Formula  Symmetry  System  measured  Theory  Calculated band gap [eV]
RbInSe  Cmcm  +2% uniaxial strain along [010], other dimensions held  -  DFT-HSE06  0.34
Os2OCl8  C2/m  -  -  DFT-HSE06  1.69
triclinic GaPSe3S  P1, #1  -  -  DFT-HSE06  2.40
Li2MgSiSe4  Pmn21  -  -  DFT-HSE06  3.48
monoclinic Cd2Hg2SSe2Te  C2, #5  -  -  HISS+SOC  0.96
cubic MgTaRuIr  F-43m, #216  -  -  vdW-DF3-opt2  0.00
TlZnAsO4  P21  -  -  DFT-HSE06  4.61
cubic MgAl  Pm-3m, #221  -  MgAl (phase not stated): band gap = 0 eV (metallic, no gap)  HSEsol  0.00